Computed values

SnRu₂Mg₂, thin (100)-oriented layer, thickness ≈ 10 Å, indices referred to the ordered cell
functional: PBEsol+DMFT
electronic specific-heat coefficient γ: 23.620 mJ/(mol K²)

GaSc (space group I4₁/amd)
functional: r2SCAN
hull distance: 0.0 meV per atom
energy of cohesion: 4.12 eV per atom
N(EF): 0.72 per eV per atom
γ_band: 3.40 mJ/(mol K²)
volumetric mass density: 4.79 g/cc

GaCoGe (space group Pnma)
functional: PBEsol+DMFT at 600 K with a fixed double counting
magnetic-ion share of the DMFT DOS at the gap edge where that share is smaller (0 if gapless or if a wide band sets the gap): 0.00 %
electronic heat capacity coefficient by DMFT: 6.51 mJ/(mol K²)

Bi₀.₅₉Nb₀.₄₁O₁.₉₁ glass
functional: r2SCAN+rVV10
remark: a learned potential made the glass
S_vib at T = 300 K: 2.99 k_B per atom
zero-point vibrational energy: 59.6 meV per atom